Calculated properties

We ran r²SCAN on Ti2FeRu4RhB2 [P2/m] and found that its site moments (Rh) is 0.22 μB.
We ran r²SCAN and HSE06 on wurtz-stannite Cu2FeSiS4 and found that its largest longitudinal e is 0.23 C/m², its largest longitudinal d is 2.2 pC/N, its largest shear d is 3.0 pC/N, its size of hydrostatic d is 0.3 pC/N, its largest longitudinal g is 30.0 mV m/N and its largest thickness coupling k2 is 0.4 %.
We ran HSE06 on Be on Cu's site in Cu2BeSiS4 [I-42m] and found that its transition level above valence band (+1/0) is 2.19 eV, its transition level below conduction band (+1/0) is 0.52 eV, its transition level above valence band (0/-1) is 2.24 eV and its transition level below conduction band (0/-1) is 0.47 eV.
When Heusler LiPd2Ge is calculated with r²SCAN+D3, the volume is 13.4 Å³/atom.
When amorphous IZO (In:Zn = 82:18) is calculated with r²SCAN with HSE06's shift (remark: a learned potential made the glass), the refractive index at 633 nm is 2.177.
We ran r²SCAN on La3Mg [P4/mmm] and found that its volume is 35.2 Å³/atom.
When Fr5CuO2Te [P4/mmm] is calculated with GGA-PBEsol, the lowest optical phonon at the zone centre (negative if imaginary) is 24.42 cm⁻¹.
When holes in LaNb3O9 [P21/m] is calculated with HSE06 + spin-orbit coupling (remark: The holes are so heavy that they may hop rather than move in bands, which the calculation assumes), the Seebeck coefficient at 600 K (doping 1e+18 per cm³) is 840 μV/K, the Seebeck coefficient at 600 K (doping 1e+19 per cm³) is 642 μV/K, the Seebeck coefficient at 600 K (doping 1e+20 per cm³) is 444 μV/K and the Seebeck coefficient at 600 K (doping 1e+21 per cm³) is 248 μV/K.
We ran r²SCAN on Y3Au4Zn2 [Amm2] and found that its wavelength (dip in reflectance) is 650 nm and its reflectance (dip in reflectance) is 46 %.
We ran HSE06 on MgBe2Se3 [Cc] and found that its calculated least direct gap is 3.83 eV.
We ran r²SCAN on CeCd11 [Pm-3m] and found that its magnetisation is 0.047 T and its spin polarisation at Fermi level is 4 %.
When ordered Hg0.5Zn0.5Te [P2] is calculated with r²SCAN, the lattice constant a is 6.361 Å, the lattice constant b is 6.347 Å and the lattice constant c is 9.962 Å.